{"compound": "MgZnSi2As4", "space_group": "I-4", "method": "DFT (r2SCAN)", "electron density-of-states effective mass [m_0]": 0.43, "hole density-of-states effective mass [m_0]": 0.43, "minimum CB to CB+1 separation ΔE_min around the CBM [eV]": 0.12, "minimum directional electron effective mass [m_0]": 0.31, "electron effective mass in the heaviest direction [m_0]": 0.63, "energy of the lowest opposite-spin conduction state above the conduction band minimum [eV]": 0.00}